{"formula": "tetragonal NiF2(110)/rhombohedral CuInO2(01-12) stack", "xc": "r2SCAN+rVV10 with HSE06 band edges", "valence offset (film less substrate) [eV]": -2.63, "conduction offset (film less substrate) [eV]": 1.68}
{"formula": "half-Heusler YPtSb(100)/rock-salt MgO(100) stack", "xc": "r2SCAN+rVV10 with HSE06 band edges", "valence offset (film less substrate) [eV]": 3.67, "conduction offset (film less substrate) [eV]": -2.39}
{"formula": "Fm-3m SrSe(100) on I41/amd ZrSiO4(110)", "xc": "r2SCAN+rVV10 with HSE06 band edges", "valence offset (film less substrate) [eV]": 3.69, "conduction offset (film less substrate) [eV]": 0.143}
{"formula": "I-42d CuGaTe2(110) on Aea2 Si2CN4(100)", "xc": "r2SCAN+rVV10 with HSE06 band edges", "valence offset (film less substrate) [eV]": 2.01, "conduction offset (film less substrate) [eV]": -2.56}